Q: What does r²SCAN give for Sr2AgAuO4 [C2/m]?
A: The bulk modulus divided by modulus of rigidity is 2.76, the speed of sound (longitudinal) is 4.36 km/s, the transverse sound velocity is 2.16 km/s, the average elastic wave velocity v_m is 2.42 km/s, the θ_D is 288 K and the minimum lattice thermal conductivity is 0.77 W/mK.

Task: estimate the r²SCAN result for TiCo2Ni [P4/mmm] (remark: metallic, and in good metals electrons carry most of the heat).
Answer: bulk modulus divided by modulus of rigidity 1.93, speed of sound (longitudinal) 6.34 km/s, transverse sound velocity 3.51 km/s, average elastic wave velocity v_m 3.91 km/s, θ_D 515 K and minimum lattice thermal conductivity 1.5 W/mK

Q: What does r²SCAN give for CuGaMo2O8 [C2/c]?
A: The bulk modulus divided by modulus of rigidity is 2.82, the speed of sound (longitudinal) is 6.43 km/s, the transverse sound velocity is 3.15 km/s, the average elastic wave velocity v_m is 3.54 km/s, the θ_D is 480 K and the minimum lattice thermal conductivity is 1.5 W/mK.

Q: What does r2SCAN+rVV10 give for Ca2AsI [R-3m]?
A: The bulk modulus divided by modulus of rigidity is 1.54, the speed of sound (longitudinal) is 4.15 km/s, the transverse sound velocity is 2.45 km/s, the average elastic wave velocity v_m is 2.72 km/s, the θ_D is 259 K and the minimum lattice thermal conductivity is 0.52 W/mK.

Q: What does r²SCAN give for LaPt3 [R-3m] (remark: metallic, and in good metals electrons carry most of the heat)?
A: The bulk modulus divided by modulus of rigidity is 3.02, the speed of sound (longitudinal) is 3.98 km/s, the transverse sound velocity is 1.91 km/s, the average elastic wave velocity v_m is 2.14 km/s, the θ_D is 238 K and the minimum lattice thermal conductivity is 0.60 W/mK.

Q: What does r2SCAN+U give for CoFe3(PO4)4 [Pm]?
A: The bulk modulus divided by modulus of rigidity is 1.14, the speed of sound (longitudinal) is 5.99 km/s, the transverse sound velocity is 3.81 km/s, the average elastic wave velocity v_m is 4.19 km/s, the θ_D is 554 K and the minimum lattice thermal conductivity is 1.5 W/mK.

Task: estimate the r²SCAN result for La3Mg3Pd2In [P-62m] (remark: metallic, and in good metals electrons carry most of the heat).
Answer: bulk modulus divided by modulus of rigidity 2.37, speed of sound (longitudinal) 3.86 km/s, transverse sound velocity 2.01 km/s, average elastic wave velocity v_m 2.25 km/s, θ_D 228 K and minimum lattice thermal conductivity 0.51 W/mK

Q: What does r2SCAN+rVV10 give for SiP2S6 [R3]?
A: The bulk modulus divided by modulus of rigidity is 1.49, the speed of sound (longitudinal) is 4.81 km/s, the transverse sound velocity is 2.86 km/s, the average elastic wave velocity v_m is 3.17 km/s, the θ_D is 345 K and the minimum lattice thermal conductivity is 0.78 W/mK.

Q: What does r²SCAN give for Y2WO6 [P2/c]?
A: The bulk modulus divided by modulus of rigidity is 2.08, the speed of sound (longitudinal) is 6.31 km/s, the transverse sound velocity is 3.42 km/s, the average elastic wave velocity v_m is 3.82 km/s, the θ_D is 490 K and the minimum lattice thermal conductivity is 1.4 W/mK.

Task: estimate the r²SCAN result for fluorite zirconia.
Answer: bulk modulus divided by modulus of rigidity 2.22, speed of sound (longitudinal) 8.14 km/s, transverse sound velocity 4.32 km/s, average elastic wave velocity v_m 4.83 km/s, θ_D 647 K and minimum lattice thermal conductivity 1.9 W/mK
When ZrO2 (phase not stated) is measured, the longitudinal speed of sound is 7020 m/s (ceramic, sample density 5.70 g/cm3) and the transverse speed of sound is 3660 m/s (ceramic, sample density 5.70 g/cm3).

Q: What does r²SCAN give for Ti6BiN [R-3m] (remark: metallic, and in good metals electrons carry most of the heat)?
A: The bulk modulus divided by modulus of rigidity is 1.88, the speed of sound (longitudinal) is 5.98 km/s, the transverse sound velocity is 3.34 km/s, the average elastic wave velocity v_m is 3.71 km/s, the θ_D is 435 K and the minimum lattice thermal conductivity is 1.1 W/mK.

Q: What does r²SCAN give for Y8CuGa2 [C2/m]?
A: The bulk modulus divided by modulus of rigidity is 2.12, the speed of sound (longitudinal) is 4.03 km/s, the transverse sound velocity is 2.17 km/s, the average elastic wave velocity v_m is 2.42 km/s, the θ_D is 240 K and the minimum lattice thermal conductivity is 0.52 W/mK.

Q: What does r2SCAN+U give for AgCuNiF6 [P-31c]?
A: The bulk modulus divided by modulus of rigidity is 3.54, the speed of sound (longitudinal) is 4.41 km/s, the transverse sound velocity is 2.00 km/s, the average elastic wave velocity v_m is 2.25 km/s, the θ_D is 287 K and the minimum lattice thermal conductivity is 0.86 W/mK.

Task: estimate the r²SCAN result for ordered Mg0.5Zn0.5Pd2 [C2/m] (remark: metallic, and in good metals electrons carry most of the heat).
Answer: bulk modulus divided by modulus of rigidity 2.98, speed of sound (longitudinal) 4.64 km/s, transverse sound velocity 2.23 km/s, average elastic wave velocity v_m 2.51 km/s, θ_D 305 K and minimum lattice thermal conductivity 0.84 W/mK

Q: What does r²SCAN give for CaAgGa [Imm2] (remark: metallic, and in good metals electrons carry most of the heat)?
A: The bulk modulus divided by modulus of rigidity is 2.06, the speed of sound (longitudinal) is 4.19 km/s, the transverse sound velocity is 2.27 km/s, the average elastic wave velocity v_m is 2.54 km/s, the θ_D is 270 K and the minimum lattice thermal conductivity is 0.62 W/mK.

Q: What does r2SCAN+rVV10 give for KHC4O4F2 [Pbcm]?
A: The bulk modulus divided by modulus of rigidity is 2.86, the speed of sound (longitudinal) is 3.98 km/s, the transverse sound velocity is 1.94 km/s, the average elastic wave velocity v_m is 2.18 km/s, the θ_D is 287 K and the minimum lattice thermal conductivity is 0.85 W/mK.

Task: estimate the r²SCAN result for Mg2WB6 [P6/mmm] (remark: metallic, and in good metals electrons carry most of the heat).
Answer: bulk modulus divided by modulus of rigidity 1.09, speed of sound (longitudinal) 8.83 km/s, transverse sound velocity 5.67 km/s, average elastic wave velocity v_m 6.23 km/s, θ_D 893 K and minimum lattice thermal conductivity 2.6 W/mK

Task: estimate the r2SCAN+rVV10 result for TlErS2 [R-3m].
Answer: bulk modulus divided by modulus of rigidity 1.73, speed of sound (longitudinal) 3.67 km/s, transverse sound velocity 2.10 km/s, average elastic wave velocity v_m 2.33 km/s, θ_D 237 K and minimum lattice thermal conductivity 0.51 W/mK

Q: What does r²SCAN give for TiPt9In2 [P4/mmm] (remark: metallic, and in good metals electrons carry most of the heat)?
A: The bulk modulus divided by modulus of rigidity is 2.83, the speed of sound (longitudinal) is 4.35 km/s, the transverse sound velocity is 2.13 km/s, the average elastic wave velocity v_m is 2.39 km/s, the θ_D is 284 K and the minimum lattice thermal conductivity is 0.76 W/mK.

Task: estimate the r²SCAN result for ScMgCo [Cmcm] (remark: metallic, and in good metals electrons carry most of the heat).
Answer: bulk modulus divided by modulus of rigidity 1.69, speed of sound (longitudinal) 5.37 km/s, transverse sound velocity 3.09 km/s, average elastic wave velocity v_m 3.43 km/s, θ_D 384 K and minimum lattice thermal conductivity 0.91 W/mK

Task: estimate the r²SCAN result for MnRh2Pt [P4/mmm] (remark: metallic, and in good metals electrons carry most of the heat).
Answer: bulk modulus divided by modulus of rigidity 1.95, speed of sound (longitudinal) 5.28 km/s, transverse sound velocity 2.92 km/s, average elastic wave velocity v_m 3.25 km/s, θ_D 400 K and minimum lattice thermal conductivity 1.1 W/mK

Task: estimate the r²SCAN result for MgCr4S8 [R3m] (remark: metallic, and in good metals electrons carry most of the heat).
Answer: bulk modulus divided by modulus of rigidity 1.78, speed of sound (longitudinal) 5.58 km/s, transverse sound velocity 3.16 km/s, average elastic wave velocity v_m 3.51 km/s, θ_D 397 K and minimum lattice thermal conductivity 0.95 W/mK

Task: estimate the r²SCAN result for SrMgGa2Si [Imm2] (remark: metallic, and in good metals electrons carry most of the heat).
Answer: bulk modulus divided by modulus of rigidity 1.67, speed of sound (longitudinal) 4.77 km/s, transverse sound velocity 2.75 km/s, average elastic wave velocity v_m 3.06 km/s, θ_D 327 K and minimum lattice thermal conductivity 0.74 W/mK

Task: estimate the r²SCAN result for HfZrTiNi4As4 [Pm] (remark: metallic, and in good metals electrons carry most of the heat).
Answer: bulk modulus divided by modulus of rigidity 2.00, speed of sound (longitudinal) 5.43 km/s, transverse sound velocity 2.97 km/s, average elastic wave velocity v_m 3.31 km/s, θ_D 396 K and minimum lattice thermal conductivity 1.0 W/mK